DFT results

With MACE-MPA-0 (machine-learned potential), we obtain for Zn4Cd6Sr (P-6m2) a unit cell volume (11 atoms) of 241.2 Å³.